| crystal | space group | functional | remark | result | experimental value |
|---|---|---|---|---|---|
| triclinic In₂SiS₃ | P-1, No. 2 | HSE06 | - | high-frequency dielectric constant ε∞ 7.63; refraction index 2.76; birefringence 0.388; reflectance R (hν < Eg) 0.219; αe 24.7 Å³ per formula unit | - |
| orthorhombic barium thulium sulfide (BaTm₂S₄) | Pnma, No. 62 | HSE06 | - | high-frequency dielectric constant ε∞ 5.31; refraction index 2.31; birefringence 0.052; reflectance R (hν < Eg) 0.156; αe 24.2 Å³ per formula unit | - |
| monoclinic Na₄MgGe₂Se₆ | C2, No. 5 | r2SCAN | - | high-frequency dielectric constant ε∞ 5.09; ionic contribution to the dielectric constant 5.58; refraction index 2.26; birefringence 0.146; reflectance R (hν < Eg) 0.149; αe 43.4 Å³ per formula unit | - |
| rhombohedral SrGe₃Se₄ | R3m, No. 160 | B3LYP | - | high-frequency dielectric constant ε∞ 8.37; min. optical phonon freq. (Γ point) 47 cm^-1; maximum zone-center phonon frequency with LO-TO splitting 214 cm^-1 | - |
| triclinic KAsO₃ | P-1, No. 2 | HSE06 | - | high-frequency dielectric constant ε∞ 2.34; refraction index 1.53; birefringence 0.040; reflectance R (hν < Eg) 0.044; αe 6.49 Å³ per formula unit | - |
| tetragonal barium lanthanum selenide (BaLa₂Se₄) | I-42d, No. 122 | HSE06 | - | high-frequency dielectric constant ε∞ 7.15; refraction index 2.67; birefringence 0.043; reflectance R (hν < Eg) 0.208; αe 31.8 Å³ per formula unit | - |
| orthorhombic calcium zinc antimonide (Ca₂ZnSb₂) | Cmc2₁, No. 36 | r²SCAN and r²SCAN+rVV10 | - | high-frequency dielectric constant ε∞ 11.1; ionic contribution to the dielectric constant 7.37; refraction index 3.33; birefringence 0.078; reflectance R (hν < Eg) 0.290; αe 25.5 Å³ per formula unit | - |
| cubic lead lutetium aluminum oxide (Pb₂LuAl₃O₈) | Pn-3m, No. 224 | r2SCAN | has imaginary modes | high-frequency dielectric constant ε∞ 3.70; refraction index 1.92; birefringence 0.000; reflectance R (hν < Eg) 0.100; αe 23.5 Å³ per formula unit; maximum polar LO phonon wavenumber 966 cm^-1 | - |
| orthorhombic zinc chromium nitride (Zn₃CrN₄) | Pmn2₁, No. 31 | HSE06 | - | high-frequency dielectric constant ε∞ 7.46; refraction index 2.73; birefringence 0.116; reflectance R (hν < Eg) 0.215; αe 14.7 Å³ per formula unit | - |
| Sb2S3 | P21/m | HSE06 | - | high-frequency dielectric constant ε∞ 12.4; refraction index 3.53; birefringence 1.437; reflectance R (hν < Eg) 0.312; αe 23.8 Å³ per formula unit | Sb2S3 (Pnma): electronic permittivity 7.2 (in the basal plane, 320 K, infrared reflectance); Sb2S3 (amorphous): refractive index 2.943 (at 800 nm, ellipsometry); Sb2S3 (stibnite, Pnma): size of the birefringence 0.37 (single crystal, at 431 nm, difference of two measured principal indices) |
| monoclinic MnSe₂O₅ | C2/c, No. 15 | HSE06 | - | high-frequency dielectric constant ε∞ 3.47; refraction index 1.86; birefringence 0.250; reflectance R (hν < Eg) 0.091; αe 12.3 Å³ per formula unit | - |
| alpha-NaFeO2-type KCeS₂ | - | HSE06 | - | high-frequency dielectric constant ε∞ 4.32; refraction index 2.08; birefringence 0.252; reflectance R (hν < Eg) 0.123; αe 14.0 Å³ per formula unit | - |
| triclinic CoPO₃F·3H₂O | P-1, No. 2 | HSE06 | - | high-frequency dielectric constant ε∞ 2.39; refraction index 1.55; birefringence 0.046; reflectance R (hν < Eg) 0.046; αe 9.93 Å³ per formula unit | - |
| orthorhombic InBF₄ | Pnma, No. 62 | r2SCAN | - | high-frequency dielectric constant ε∞ 2.49; refraction index 1.58; birefringence 0.004; reflectance R (hν < Eg) 0.050; αe 7.33 Å³ per formula unit; maximum polar LO phonon wavenumber 1143 cm^-1 | - |
| NH4FeBr3 | P1 | HSE06 | - | high-frequency dielectric constant ε∞ 3.30; refraction index 1.82; birefringence 0.074; reflectance R (hν < Eg) 0.084; αe 15.3 Å³ per formula unit | - |
| triclinic Hf₂ON₂ | P1, No. 1 | HSE06 | - | high-frequency dielectric constant ε∞ 5.98; refraction index 2.45; birefringence 0.036; reflectance R (hν < Eg) 0.176; αe 9.46 Å³ per formula unit | - |
| monoclinic C₁₀H₁₀Br₄MnN₂ | C2/c, No. 15 | HSE06 | - | high-frequency dielectric constant ε∞ 3.49; refraction index 1.87; birefringence 0.246; reflectance R (hν < Eg) 0.092; αe 35.8 Å³ per formula unit | - |
| tetragonal calcium gold oxide (CaAu₂O₄) | I4₁/a, No. 88 | r²SCANh | - | high-frequency dielectric constant ε∞ 5.71; min. optical phonon freq. (Γ point) 109 cm^-1; maximum zone-center phonon frequency with LO-TO splitting 703 cm^-1 | - |
| CuAu-ordered InGaP2 | P-4m2 | HSE06 | - | high-frequency dielectric constant ε∞ 9.11; refraction index 3.02; birefringence 0.018; reflectance R (hν < Eg) 0.252; αe 16.0 Å³ per formula unit | - |
| BaSr2AlO4F | I4/mcm | HSE06 | - | high-frequency dielectric constant ε∞ 3.19; refraction index 1.78; birefringence 0.019; reflectance R (hν < Eg) 0.079; αe 13.4 Å³ per formula unit | - |
| siderite (FeCO3) | R-3c | revPBE | - | high-frequency dielectric constant ε∞ 4.71 | - |
| cubic barium indium osmium oxide (Ba₂InOsO₆) | Fm-3m, No. 225 | HSE06 | - | high-frequency dielectric constant ε∞ 4.80; refraction index 2.19; birefringence 0.000; reflectance R (hν < Eg) 0.139; αe 18.6 Å³ per formula unit | - |
| triclinic Ti₂VO₃(PO₄) | P1, No. 1 | HSE06 | - | high-frequency dielectric constant ε∞ 4.09; refraction index 2.02; birefringence 0.160; reflectance R (hν < Eg) 0.114; αe 15.9 Å³ per formula unit | - |
| BaTe2F10 | C2/c | HSE06 | - | high-frequency dielectric constant ε∞ 2.51; refraction index 1.58; birefringence 0.074; reflectance R (hν < Eg) 0.051; αe 15.3 Å³ per formula unit | - |